Computed values

With DFT (PBE), we obtain for BaNi₄In₁₂ in Im3̄, cubic a magnetic moment per formula unit of 0.00 μB. With r2SCAN meta-GGA, we obtain for Ba₃Ge₂N₂ in P2₁/m, monoclinic a net magnetic moment of 0.00 μB per formula unit. With r2SCAN+U, we obtain for Sr₂FeAsO₆ in Fm3̄m, cubic a total magnetic moment per formula unit of 0.00 μB. Calculations on ScVSi in P4/nmm, tetragonal with r2SCAN meta-GGA yield a total spin moment of 0.59 μB/formula unit. Calculations on Ca₃CdO₄ in C2/m, monoclinic with HSE06 hybrid DFT yield a total spin moment per formula unit of 0.00 μB. With HSE06 hybrid DFT, we obtain for BePt₂O₅ in Cmcm, orthorhombic a total spin moment of 0.00 μB per formula unit. Calculations on EuTi₂Ir₂ in I4/mmm, tetragonal with HSE06 hybrid DFT (remark: another spin order may be lower) yield a total magnetic moment per formula unit of 7.36 μB. With HSE06+D3, we obtain for WMo₂Se₂S₄ in P3m1, trigonal a magnetic moment of 0.00 μB per formula unit. With HSE06 hybrid DFT, we obtain for Y₄Co₄InGa in C2/m, monoclinic (remark: doubtful: it relaxed to a cell whose proportions differ from the given one's by over 8%; another spin order may be lower) a net moment of 5.70 μB/formula unit. Calculations on TiTa7 in R-3m with DFT (PBEsol) yield a total spin moment of 0.00 μB/formula unit. With r2SCAN meta-GGA, we obtain for BiNpPuO₂ in Cmcm, orthorhombic a net moment of 8.61 μB per formula unit. With optB86b-vdW, we obtain for Fe₃Co₄Pt₅ in Pmmm, orthorhombic (remark: another spin order may be lower) a net moment of 17.38 μB/formula unit.